orthorhombic Ga2NSb [#26], +2.4% [100] uniaxial strain
functional: r2SCAN+SOC
density of states within about 0.2 eV of the Fermi energy: 0.142 states/eV per atom

orthorhombic CuAuLaCa [#38]
functional: r2SCAN+rVV10
density of states within about 0.2 eV of the Fermi energy: 0.700 states/eV per atom
mean Fermi velocity ⟨vF⟩: 4.156 10⁵ m/s

InGa2AlSb4 [C2/m]
functional: optB88-vdW
density of states within about 0.2 eV of the Fermi energy: 0.526 states/eV per atom

orthorhombic Al3Rh4Mg [#65]
functional: PBEsol
density of states within about 0.2 eV of the Fermi energy: 0.178 states/eV per atom

cubic Mn4TiSc [#216], under biaxial strain of -3% in the (111) plane
functional: r2SCAN
remark: doubtful
density of states within about 0.2 eV of the Fermi energy: 0.755 states/eV per atom
spin polarisation of the electronic states near the Fermi level: 37.61 %
maximum spin magnetic moment on a single atom: 2.782 μ_B
strain-induced change in total energy: 6.051 meV/atom
average in-plane stress (σxx + σyy)/2 (tensile > 0): -4.215 GPa

tetragonal Cu5Pd4 [#139]
functional: vdW-DF2
density of states within about 0.2 eV of the Fermi energy: 0.468 states/eV per atom

triclinic Mo2W [#2], (010) plane strained biaxially by +3%, remaining dimensions unchanged
functional: r2SCAN
density of states within about 0.2 eV of the Fermi energy: 0.533 states/eV per atom
strain-induced change in total energy: 54.12 meV/atom
average in-plane stress (σxx + σyy)/2 (tensile > 0): 17.16 GPa

In2GaAs2Sb [P3m1], -1.6% uniaxial strain along [0001]
functional: r2SCAN+SOC
density of states within about 0.2 eV of the Fermi energy: 0.031 states/eV per atom
strain-induced change in total energy: 2.221 meV/atom
uniaxial tensile stress (negative in compression): -1.542 GPa

tetragonal CoFe2 [#139], 16 GPa
functional: AM05
density of states within about 0.2 eV of the Fermi energy: 0.662 states/eV per atom
mean Fermi velocity ⟨vF⟩: 4.061 10⁵ m/s
spin polarisation of the electronic states near the Fermi level: -29.84 %
maximum spin magnetic moment on a single atom: 2.471 μ_B

eta-Ti3N2 [R-3m]
functional: LDA
density of states within about 0.2 eV of the Fermi energy: 0.544 states/eV per atom

MgLuCu2 [Cmcm]
functional: r2SCAN-L
density of states within about 0.2 eV of the Fermi energy: 0.516 states/eV per atom

Hf2Mo [Cmcm], on the lattice of Ta2Mo
functional: r2SCAN
density of states within about 0.2 eV of the Fermi energy: 1.098 states/eV per atom